We ran r2SCAN meta-GGA on ScMgAu2 (Fm-3m) and found that its unscreened Drude plasma energy is 6.71 eV, its lowest volume plasmon energy Ep is 10.96 eV, its localised surface plasmon Q factor (−ε1/ε2) for 633 nm light is 1.2, its solar absorptance at zero transmittance is 28 %, its T_lum (film thickness 10 nm) is 49 % and its avg. Im ε_inter for λ from 800 to 2500 nm is 27.
When Ta2BP (#194) is calculated with r2SCAN meta-GGA, the unscreened Drude plasma energy is 3.30 eV, the minimum unscreened ħω_p over polarizations is 3.16 eV, the lowest volume plasmon energy Ep is 21.99 eV, the solar absorptance at zero transmittance is 48 %, the T_lum (film thickness 10 nm) is 26 % and the bandwidth of hyperbolic dispersion is 0.00 eV.